DFT results

| formula | method | calculated band gap [eV] |
|---|---|---|
| beta-BaHf(PO4)2 | DFT-HSE06 | 6.3 |